- barium yttrium tungsten oxide (Ba₂YWO₆) (C2/m): r2SCAN+U averaged Ba self-IFC 87 N/m, averaged Y self-IFC 263 N/m, averaged W self-IFC 521 N/m, averaged O self-IFC 165 N/m